compound; space group; theory; result
Li₂Mg₁₂ScAlO₁₆; Pmmm, No. 47; r²SCAN+rVV10; "unit-cell volume 294.1 Å³; number of atoms in the cell 32"
B8As3P5; Cm; PBEsol; "cell volume V 393.4 Å³; number of atoms in the cell 32"
monoclinic Pt₃Si; -; PBEsol; "conventional cell volume 233.6 Å³; number of atoms in the cell 16"
LaSnTe; P4/nmm; r2SCAN; "cell volume V 191.9 Å³; number of atoms in the cell 6"
ordered Ge₀.₅Si₄.₅C; Pmm2, No. 25; r2SCAN; unit cell volume (12 atoms) 198.6 Å³
TaRuIrRh; Pmmm, No. 47; PET-OMat-S (machine-learned potential); "volume of the conventional unit cell (4 atoms) 59.45 Å³; volume per atom 14.86 Å³"
Ca₂RuIrGaSi; Pmm2, No. 25; PET-MAD-S 1.6 (machine-learned potential); "conventional cell volume 124.6 Å³; number of formula units Z 1"
K₂Au₃; Immm, No. 71; PET-OMAD-S (machine-learned potential); volume of the conventional unit cell (Z = 2) 263.2 Å³
HfMoGe₂; R-3m, No. 166; TPSS; "cell volume (hexagonal axes, 12 atoms) 217.3 Å³; volume per atom 18.11 Å³"
AgAl₂SbTe₂; I-4m2, No. 119; r²SCAN+rVV10; "volume of the unit cell (Z = 2) 359.6 Å³; volume per atom 29.97 Å³"
LaTlPb₂; P4/mmm, No. 123; r2SCAN; volume of the conventional unit cell (Z = 1) 118.9 Å³
KNp2Se6; Immm; PBEsol; "cell volume V 462.5 Å³; number of atoms in the cell 18"